DFT results

Crystal & Space group & System & Theory & Remark & Result & measured \\
\hline
As₂Se₅ & C2/m & - & r2SCAN+D3(BJ) & - & calculated electronic band gap 0.00 eV & - \\
Ba₃As₂Bi & P-62m & - & PBEsol & - & lowest zone-center optical phonon frequency (negative if imaginary) 33.09 1/cm & - \\
MnRuRhZn & F-43m & - & r²SCAN & - & Mn 3d projected DOS at the Fermi level (states/eV per Mn atom) 0.44; Ru 4d projected DOS at the Fermi level (states/eV per Ru atom) 0.93; Rh 4d projected DOS at the Fermi level (states/eV per Rh atom) 0.56; Zn 3d projected DOS at the Fermi level (states/eV per Zn atom) 0.028 & - \\
Cu₂GaAlSe₄ & I-42m & Br substituting for Se (Br_Se), 1 in every 16 substituted & PBEsol & doubtful & net μ_spin per cell 0.428 Bohr magnetons; largest single-site spin moment (m_max) 0.088 Bohr magnetons & - \\
Ni₃Ir₇ & C2/m & - & r²SCAN & - & avg. Bader charge (Ni) 0.37 e; avg. Bader charge (Ir) -0.16 e & - \\
Hf2MnRu & P4/mmm & - & r2SCAN + SOC & - & orbital moment μL of Mn for spins parallel to the c axis -0.032 Bohr magnetons; orbital contribution to the Mn magnetic moment with spins oriented along the a axis -0.047 Bohr magnetons & - \\
Sc4PdPt2Zn & R-3m & - & r²SCAN & - & Zn NQCC (absolute value) 0.653 MHz; highest zero-field quadrupole resonance frequency of the Zn nuclei 0.196 MHz & - \\
CoNi3 & P63/mmc & - & r²SCAN & - & g(EF) 1.29 per eV per atom & - \\
BeO & P42/mnm & - & HISS & - & calculated Eg (HISS) 10.26 eV; calculated difference between the lowest direct and fundamental band gaps (E_dir − Eg) in HISS 0.04 eV & BeO (adamantine): band gap = 10.5 eV (300 K) \\
Sr4OI6 & P63mc & - & r2SCAN+rVV10 & - & averaged Sr self-IFC 68 N/m; averaged O self-IFC 105 N/m; averaged I self-IFC 45 N/m & - \\
Y6Zn3AlGa2 & Immm & - & optB88-vdW & - & electronic DOS in a window of about ±0.4 eV centered on the Fermi energy 0.656 states/eV per atom & - \\
VRuB₂ & Pmc2₁ & - & r²SCAN & - & EFG Vzz (V) 1.65 ×10²¹ V/m²; asymmetry parameter of the electric field gradient at V 0.66; V NQCC (absolute value) 2.07 MHz; highest zero-field quadrupole resonance frequency of the V nuclei 0.423 MHz; EFG Vzz (Ru) 6.50 ×10²¹ V/m²; asymmetry parameter of the electric field gradient at Ru 0.90 & - \\
cubic perovskite AgMgF₃ & Pm-3m & - & r2SCAN+U, scaled to measurement & - & Mn²⁺ luminescence energy from r2SCAN+U 2.05 eV & - \\
a-La₀.₄₆Hf₀.₃₈Si₀.₁₆O₁.₆₁₅N₀.₁₀₃ & - & - & r2SCAN+rVV10 & a learned potential made the glass; this method failed its lab check; its conductivities tend to be low & thermal conductivity at 300 K from Allen-Feldman theory 0.683 W/m-K; thermal diffusivity coefficient at 300 K 0.312 mm²/s & - \\
LiCaP & Imm2 & - & LAK & - & cell volume per atom 19.4 Å3/atom & - \\
BaCo(SO₄)₂ & P-1 & absolute temperature 300 K & r2SCAN+U & - & CV per unit volume 1.98 MJ/(m³ K) & - \\